Simulation summary

trigonal AlFeKH<sub>6</sub> (P312) was studied in r²SCAN, where its cell volume V (9 atoms) equals 93.13 Å³ and its volume per atom equals 10.35 Å³.
MgCdZnS2O (Cmc21) was studied in PBE+D3(BJ), where its cell volume V equals 441.6 Å³ and its number of atoms in the cell equals 24.
Within r²SCAN, Rb2CdO2 (Pbcn) is found to have a cell volume V (Z = 4) of 426.9 Å³.
Within r²SCAN, tetragonal Rh<sub>2</sub>BaSb<sub>2</sub> (I4/mmm) is found to have a cell volume V of 250.2 Å³ and a number of formula units Z of 2.
Within GGA-PBEsol, tetragonal GaInMg<sub>5</sub> (P4/mmm) is found to have a cell volume V (7 atoms) of 153.2 Å³.
Within PET-OMAD-S (machine-learned potential), trigonal Ga<sub>3</sub>PAs<sub>2</sub> (P3m1) is found to have a cell volume V of 130.8 Å³ and a number of atoms in the cell of 6.
fluorite-type CoSi2 (Fm-3m) was studied in GGA-PBE, where its cell volume V (12 atoms) equals 153.9 Å³ and its volume per atom equals 12.82 Å³.
tetragonal HfC<sub>2</sub>N<sub>4</sub> (P4<sub>2</sub>/mnm) was studied in GGA-PBE, where its cell volume V equals 244.2 Å³ and its number of atoms in the cell equals 14.